Computed values

With PBEsol, we obtain for hexagonal Al₃Pt [P6̄m2] (remark: doubtful) a density of states within about 0.2 eV of the Fermi level of 0.354 states/eV per atom.